Computed values

Zr-Nb-Sn compound Zr₂NbSn (space group P4/mmm)
functional: DFT-r2SCAN
colour CIELAB (L*): 79
colour CIELAB (a*): 0.00
colour CIELAB (b*): 2
colour CIELAB (C*): 2

Sn₂ZnIr₂RhY₃ (space group Amm2)
functional: DFT-r2SCAN
colour CIELAB (L*): 73
colour CIELAB (a*): 1
colour CIELAB (b*): -5
colour CIELAB (C*): 5

Sr-Sc-Ir compound SrSc₂Ir₉ (space group R3̄m)
functional: DFT-r2SCAN
colour CIELAB (L*): 85
colour CIELAB (a*): -1
colour CIELAB (b*): 3
colour CIELAB (C*): 3

hafnium gold silicide HfAuSi (space group Pnma)
functional: DFT-r2SCAN
colour CIELAB (L*): 76
colour CIELAB (a*): 1
colour CIELAB (b*): 3
colour CIELAB (C*): 3

SrMgPdGe2 (space group I-4m2)
functional: DFT-r2SCAN
colour CIELAB (L*): 70
colour CIELAB (a*): 0.00
colour CIELAB (b*): -4
colour CIELAB (C*): 4

platinum silver phosphide Pt₅AgP (space group P4/mmm)
functional: DFT-r2SCAN
colour CIELAB (L*): 84
colour CIELAB (a*): 1
colour CIELAB (b*): 7
colour CIELAB (C*): 7

Hf₃C₂S (space group P6₃/mmc)
functional: DFT-r2SCAN
colour CIELAB (L*): 75
colour CIELAB (a*): -2
colour CIELAB (b*): 11
colour CIELAB (C*): 11

Ba-Sr-Cu-Ga compound BaSrCuGa (space group R3m)
functional: r²SCAN+rVV10
colour CIELAB (L*): 84
colour CIELAB (a*): -3
colour CIELAB (b*): 8
colour CIELAB (C*): 8